crystal	symmetry	functional	theoretical energy band gap [eV]
orthorhombic SrCeO<sub>3</sub>	No. 62	DFT-r2SCAN	2.58